Calculated properties

r²SCAN run on spinel Sn3N4 [Fd-3m] finished: 5s orbital population per Sn atom (occupied states) = 0.9, DOS-weighted average of E − E_VBM over occupied Sn 5s states = -7.91 eV, 5p orbital population per Sn atom (occupied states) = 1.1, DOS-weighted average of E − E_VBM over occupied Sn 5p states = -3.38 eV, 2p orbital population per N atom (occupied states) = 4.3, DOS-weighted average of E − E_VBM over occupied N 2p states = -2.57 eV
r²SCAN run on Ti3Nb2N6 [Cmmm] finished: density = 5.94 g/cc, energy relative to competing phases = 44 meV/atom, cohesive energy of the solid = 6.63 eV atom⁻¹, electronic density of states at the Fermi level N(E_F) = 0.22 per eV per atom
vdW-DF3-opt1 run on In3Al2As2P3 [Imm2] finished: average volume per atom = 24.5 Å^3/atom
r²SCAN run on cubic perovskite CsCdF3 [Pm-3m] finished: Cs root mean square displacement (1D RMSD) at 298 K = 0.117 angstrom, Cd root mean square displacement (1D RMSD) at 298 K = 0.084 angstrom, F root mean square displacement (1D RMSD) at 298 K = 0.133 angstrom
r²SCAN with the coupling to phonons run on Ti2Ge2N5 [P-3m1] finished: γ (r2SCAN) = 5.62 mJ/(mol K²)
r²SCAN + spin-orbit coupling run on Li3Ag2Ge3 [Pn-3m], p-type carriers (remark: The undoped crystal's own electrons and holes change the coefficient by 10 μV/K or more up to 10²¹ per cm³ at 300 K, up to 10²¹ at 600 K and up to 10²¹ at 900 K, and the second set's often at heavier doping and lower temperature too. Those values, of which some even have their sign reversed, hang on the overlap, and on giving electrons and holes the same relaxation time. r2SCAN can close a real gap. HSE06 gives these bands no gap) finished: highest power factor normalised by the relaxation time at 300 K = 4.7 ×10¹⁰ W/(m K² s), highest power factor normalised by the relaxation time at 600 K = 2.4 ×10¹⁰ W/(m K² s), highest power factor normalised by the relaxation time at 900 K = 0.094 ×10¹⁰ W/(m K² s)
r²SCAN with HSE06 band edges run on SrBiO2Br [Cmcm], antisite bromine on the oxygen sublattice, at the chemical potential limit most favorable to the defect (remark: further charges may be stable) finished: E_form at the VBM (q = +1) = 0.41 eV, E_form at the VBM (q = 0) = 3.39 eV, E_form at the VBM (q = -1) = 6.54 eV
r²SCAN+rVV10 run on PtTeCl2 [P2_1/m] finished: lowest q = 0 optical phonon frequency ν_opt (minus sign if imaginary) = 43.15 cm-1
r²SCAN run on Ba7Zn8W(CO3)8F16 [P1] finished: average volume per atom = 12.6 Å^3/atom
r²SCAN run on Be2GeSiP4 [I-4] finished: electron Fröhlich coupling constant = 0.117, electron-polaron binding energy E_b = 6.6 meV, conduction-band polaron mass = 0.35 mₑ, hole–LO-phonon Fröhlich coupling α_h = 0.136, binding energy E_pol of a hole polaron = 7.7 meV, hole-polaron mass m_pol = 0.43 mₑ
r²SCAN run on Fe3Rh4Ir [Pmma] finished: nearest-neighbour Fe–Rh distance = 2.61 angstrom, nearest-neighbour Rh–Ir distance = 2.65 angstrom
HSE run on AlN, titanium–gallium complex (Ti_Al–Ga_Al) finished: binding energy E_b for (Ga_Al-Ti_Al)• formed from Ga_Al× + Ti_Al• (energy cost of separating the pair) = 0.02 eV, binding energy E_b for (Ga_Al-Ti_Al)× formed from Ga_Al× + Ti_Al× (energy cost of separating the pair) = 0.00 eV, binding energy E_b for (Ga_Al-Ti_Al)′ formed from Ga_Al× + Ti_Al′ (energy cost of separating the pair) = -0.03 eV
r²SCAN run on CuMn2Se4 [Fd-3m] finished: m(Cu) = -0.16 μ_B, m(Mn) = 3.74 μ_B, m(Se) = -0.13 μ_B
MN12-SX run on HgZn3S4 [P3m1], biaxially strained by +2% in the (0001) plane finished: calculated band-gap energy = 1.78 eV
r²SCAN run on Sc4Ti3WN8 [R-3m] finished: density = 6.22 g/cc, cohesive energy of the solid = 6.64 eV atom⁻¹, electronic density of states at the Fermi level N(E_F) = 0.34 per eV per atom
r²SCAN run on MgAl2SeS2Te [P1] finished: density = 3.232 g/cc, average nearest-neighbor distance = 2.365 angstrom, unit cell dimension a = 5.691 angstrom, b-axis length = 5.927 angstrom, unit-cell parameter c = 6.575 angstrom, average distance from the Al site to its 4 nearest neighbors = 2.386 angstrom
r²SCAN+rVV10 run on Ga12SbAs2P9 [I222] finished: calculated band-gap energy = 1.52 eV
r²SCAN run on Au3InSb [Cmcm] finished: nearest-neighbour Au–Sb distance = 2.67 angstrom, nearest-neighbour Au–In distance = 2.81 angstrom
r²SCAN run on CoGeS [P21/c] finished: elastic stiffness constant C11 = 283 GPa, elastic stiffness constant C12 = 61.6 GPa, elastic stiffness constant C13 = 61.4 GPa, elastic stiffness constant C22 = 326 GPa, elastic stiffness constant C23 = 54.8 GPa, elastic stiffness constant C33 = 288 GPa
HSE run on tetragonal MgGeP2(101) deposited on tetragonal CuAlSe2(101), lattice match 2 (remark: this method missed its lab check) finished: band offset CBM(film) − CBM(substrate) = -0.44 eV
r²SCAN+rVV10 run on Fe2AsPTe2 [P-1] (remark: doubtful) finished: orientationally averaged effective hole mass (harmonic average) = 1.607 mₑ
r²SCAN+rVV10 run on PdSiSeS2 [C2/m] finished: F_vib including zero-point energy at 50 K = 45 meV/atom, F_vib including zero-point energy at 100 K = 42 meV/atom, F_vib including zero-point energy at 200 K = 27 meV/atom, F_vib including zero-point energy at 298 K = 3 meV/atom, F_vib including zero-point energy at 600 K = -111 meV/atom, F_vib including zero-point energy at 1000 K = -320 meV/atom
r²SCAN run on Y4CTe [C2/c] finished: electric field gradient V_zz at C = -1.05 ×10²¹ V/m², η of the EFG at C = 0.08, electric field gradient V_zz at Te = -4.25 ×10²¹ V/m², η of the EFG at Te = 0.05
r²SCAN run on MnRh5S [P4/mmm] finished: intensity reflection coefficient at 450 nm = 60 %, intensity reflection coefficient at 550 nm = 58 %, intensity reflection coefficient at 633 nm = 59 %, intensity reflection coefficient at 650 nm = 61 %